Calculated properties

[HSE06] BiEr in Fm3̄m, mobile holes (h⁺): maximum power factor per unit relaxation time (PF/τ) at 300 K = 0.30 ×10¹⁰ W/(m K² s), maximum power factor per unit relaxation time (PF/τ) at 600 K = 1.1 ×10¹⁰ W/(m K² s), maximum power factor per unit relaxation time (PF/τ) at 900 K = 2.2 ×10¹⁰ W/(m K² s)
[r2SCAN + spin-orbit coupling] thiogallate-type Al₂CdSe₄, conduction electrons: (S²σ/τ)_max at T = 900 K subject to abs(S) ≥ 100 μV/K = 9.8 ×10¹⁰ W/(m K² s)
[r2SCAN + spin-orbit coupling] SnHfS₃ in Pnma, mobile holes (h⁺) (remark: The undoped crystal's own electrons and holes change the coefficient by 10 μV/K or more up to 10¹⁸ per cm³ at 900 K, and the second set's often at heavier doping and lower temperature too. Those values hang on the gap, and on giving electrons and holes the same relaxation time. r2SCAN usually makes a gap too narrow. HSE06 gives these bands a gap of 1.67 eV): maximum power factor per unit relaxation time (PF/τ) at 300 K = 5.5 ×10¹⁰ W/(m K² s), maximum power factor per unit relaxation time (PF/τ) at 600 K = 12 ×10¹⁰ W/(m K² s), maximum power factor per unit relaxation time (PF/τ) at 900 K = 17 ×10¹⁰ W/(m K² s)
[HSE06 + spin-orbit coupling] BiAgOS in P4/nmm, conduction electrons: maximum power factor per unit relaxation time (PF/τ) at 300 K = 2.2 ×10¹⁰ W/(m K² s), maximum power factor per unit relaxation time (PF/τ) at 600 K = 7.3 ×10¹⁰ W/(m K² s), maximum power factor per unit relaxation time (PF/τ) at 900 K = 15 ×10¹⁰ W/(m K² s)
[HSE06 + spin-orbit coupling] Ca3La4O9 in R3, holes: maximum power factor per unit relaxation time (PF/τ) at 300 K = 10 ×10¹⁰ W/(m K² s), maximum power factor per unit relaxation time (PF/τ) at 600 K = 12 ×10¹⁰ W/(m K² s)
[r2SCAN + spin-orbit coupling] TiO2 in Pnma, holes: maximum power factor per unit relaxation time (PF/τ) at 300 K = 19 ×10¹⁰ W/(m K² s), maximum power factor per unit relaxation time (PF/τ) at 600 K = 34 ×10¹⁰ W/(m K² s), maximum power factor per unit relaxation time (PF/τ) at 900 K = 40 ×10¹⁰ W/(m K² s)
[HSE06 + spin-orbit coupling] CdCu₂SiSe₄ in I4̄2m, conduction electrons: (S²σ/τ)_max at T = 900 K subject to abs(S) ≥ 100 μV/K = 7.4 ×10¹⁰ W/(m K² s)
[r2SCAN + spin-orbit coupling] Bi₄TeS₅ in C2/m, conduction electrons (remark: The undoped crystal's own electrons and holes change the coefficient by 10 μV/K or more up to 10¹⁸ per cm³ at 300 K, up to 10¹⁹ at 600 K and up to 10²⁰ at 900 K, and the second set's often at heavier doping and lower temperature too. Those values hang on the gap, and on giving electrons and holes the same relaxation time. r2SCAN usually makes a gap too narrow. HSE06 gives these bands a gap of 0.33 eV): (S²σ/τ)_max at T = 900 K subject to abs(S) ≥ 100 μV/K = 32 ×10¹⁰ W/(m K² s)
[r2SCAN + spin-orbit coupling] TaNdSr₂O₆ in P2₁/c, conduction electrons: (S²σ/τ)_max at T = 300 K subject to abs(S) ≥ 100 μV/K = 12 ×10¹⁰ W/(m K² s)
[r2SCAN + spin-orbit coupling] In₂Ag₂Se₃S in C2, mobile holes (h⁺) (remark: The undoped crystal's own electrons and holes change the coefficient by 10 μV/K or more up to 10¹⁸ per cm³ at 600 K and up to 10¹⁹ at 900 K, and the second set's often at heavier doping and lower temperature too. Those values, of which some even have their sign reversed, hang on the gap, and on giving electrons and holes the same relaxation time. r2SCAN usually makes a gap too narrow. HSE06 gives these bands a gap of 1.15 eV): (S²σ/τ)_max at T = 300 K subject to abs(S) ≥ 100 μV/K = 6.8 ×10¹⁰ W/(m K² s)
[r2SCAN + spin-orbit coupling] hexagonal WSi2 in P6222, holes (remark: The undoped crystal's own electrons and holes change the coefficient by 10 μV/K or more up to 10¹⁹ per cm³ at 300 K, up to 10²⁰ at 600 K and up to 10²⁰ at 900 K, and the second set's often at heavier doping and lower temperature too. Those values, of which some even have their sign reversed, hang on the gap, and on giving electrons and holes the same relaxation time. HSE06 gives these bands a gap of 0.41 eV): maximum power factor per unit relaxation time (PF/τ) at 300 K = 9.7 ×10¹⁰ W/(m K² s), maximum power factor per unit relaxation time (PF/τ) at 600 K = 35 ×10¹⁰ W/(m K² s), maximum power factor per unit relaxation time (PF/τ) at 900 K = 64 ×10¹⁰ W/(m K² s)
[HSE06] PbFCl-type PrOCl in P4/nmm, conduction electrons: (S²σ/τ)_max at T = 600 K subject to abs(S) ≥ 100 μV/K = 8.5 ×10¹⁰ W/(m K² s)
[HSE06 + spin-orbit coupling] AgPt2S4 in P2/m, electrons: maximum power factor per unit relaxation time (PF/τ) at 300 K = 7.6 ×10¹⁰ W/(m K² s), maximum power factor per unit relaxation time (PF/τ) at 600 K = 23 ×10¹⁰ W/(m K² s), maximum power factor per unit relaxation time (PF/τ) at 900 K = 41 ×10¹⁰ W/(m K² s)
[HSE06 + spin-orbit coupling] Bi₂Ba₂O₂S₃ in C2/m, mobile holes (h⁺): maximum power factor per unit relaxation time (PF/τ) at 300 K = 9.6 ×10¹⁰ W/(m K² s), maximum power factor per unit relaxation time (PF/τ) at 600 K = 28 ×10¹⁰ W/(m K² s), maximum power factor per unit relaxation time (PF/τ) at 900 K = 42 ×10¹⁰ W/(m K² s)
[r2SCAN + spin-orbit coupling] Ca2GeS4 in Pnma, electrons: maximum power factor per unit relaxation time (PF/τ) at 300 K = 9.4 ×10¹⁰ W/(m K² s), maximum power factor per unit relaxation time (PF/τ) at 600 K = 18 ×10¹⁰ W/(m K² s), maximum power factor per unit relaxation time (PF/τ) at 900 K = 25 ×10¹⁰ W/(m K² s)
[r2SCAN + spin-orbit coupling] WO₅Te in Cc, mobile holes (h⁺): maximum power factor per unit relaxation time (PF/τ) at 300 K = 11 ×10¹⁰ W/(m K² s), maximum power factor per unit relaxation time (PF/τ) at 600 K = 25 ×10¹⁰ W/(m K² s), maximum power factor per unit relaxation time (PF/τ) at 900 K = 32 ×10¹⁰ W/(m K² s)
[r2SCAN + spin-orbit coupling] MgBaO₂ in P3₁21, mobile holes (h⁺) (remark: The holes are so heavy that they may hop rather than move in bands, which the calculation assumes): maximum power factor per unit relaxation time (PF/τ) at 300 K = 9.7 ×10¹⁰ W/(m K² s), maximum power factor per unit relaxation time (PF/τ) at 600 K = 11 ×10¹⁰ W/(m K² s), maximum power factor per unit relaxation time (PF/τ) at 900 K = 11 ×10¹⁰ W/(m K² s)
[HSE06 + spin-orbit coupling] o-SiP₂ in Pbam, conduction electrons: maximum power factor per unit relaxation time (PF/τ) at 300 K = 28 ×10¹⁰ W/(m K² s), maximum power factor per unit relaxation time (PF/τ) at 600 K = 66 ×10¹⁰ W/(m K² s), maximum power factor per unit relaxation time (PF/τ) at 900 K = 96 ×10¹⁰ W/(m K² s)
[HSE06 + spin-orbit coupling] BaZn2(BO3)2 in P212121, holes (remark: The holes are so heavy that they may hop rather than move in bands, which the calculation assumes): maximum power factor per unit relaxation time (PF/τ) at 300 K = 7.7 ×10¹⁰ W/(m K² s), maximum power factor per unit relaxation time (PF/τ) at 600 K = 7.7 ×10¹⁰ W/(m K² s), maximum power factor per unit relaxation time (PF/τ) at 900 K = 7.5 ×10¹⁰ W/(m K² s)
[r2SCAN + spin-orbit coupling] TlSe-type GaInTe₂ in I4/mcm, mobile holes (h⁺) (remark: The undoped crystal's own electrons and holes change the coefficient by 10 μV/K or more up to 10²⁰ per cm³ at 300 K, up to 10²⁰ at 600 K and up to 10²⁰ at 900 K, and the second set's often at heavier doping and lower temperature too. Those values, of which some even have their sign reversed, hang on the overlap, and on giving electrons and holes the same relaxation time. r2SCAN can close a real gap. HSE06 gives these bands a gap of 0.05 eV): maximum power factor per unit relaxation time (PF/τ) at 300 K = 4.4 ×10¹⁰ W/(m K² s), maximum power factor per unit relaxation time (PF/τ) at 600 K = 7.8 ×10¹⁰ W/(m K² s), maximum power factor per unit relaxation time (PF/τ) at 900 K = 11 ×10¹⁰ W/(m K² s)
[HSE06 + spin-orbit coupling] CdRb₂Cl₄ in I4/mmm, mobile holes (h⁺): maximum power factor per unit relaxation time (PF/τ) at 300 K = 25 ×10¹⁰ W/(m K² s), maximum power factor per unit relaxation time (PF/τ) at 600 K = 40 ×10¹⁰ W/(m K² s), maximum power factor per unit relaxation time (PF/τ) at 900 K = 44 ×10¹⁰ W/(m K² s)
[HSE06 + spin-orbit coupling] BaAs₂F₁₂ in P1, mobile holes (h⁺) (remark: The holes are so heavy that they may hop rather than move in bands, which the calculation assumes): maximum power factor per unit relaxation time (PF/τ) at 300 K = 3.1 ×10¹⁰ W/(m K² s), maximum power factor per unit relaxation time (PF/τ) at 600 K = 2.4 ×10¹⁰ W/(m K² s), maximum power factor per unit relaxation time (PF/τ) at 900 K = 2.1 ×10¹⁰ W/(m K² s)
[HSE06 + spin-orbit coupling] WZnO₄ in P2₁/c, mobile holes (h⁺): (S²σ/τ)_max at T = 300 K subject to abs(S) ≥ 100 μV/K = 3.7 ×10¹⁰ W/(m K² s), (S²σ/τ)_max at T = 600 K subject to abs(S) ≥ 100 μV/K = 21 ×10¹⁰ W/(m K² s)
[r2SCAN + spin-orbit coupling] Ruddlesden–Popper Ti₃La₂Li₂O₁₀, mobile holes (h⁺): maximum power factor per unit relaxation time (PF/τ) at 300 K = 32 ×10¹⁰ W/(m K² s), maximum power factor per unit relaxation time (PF/τ) at 600 K = 50 ×10¹⁰ W/(m K² s), maximum power factor per unit relaxation time (PF/τ) at 900 K = 58 ×10¹⁰ W/(m K² s)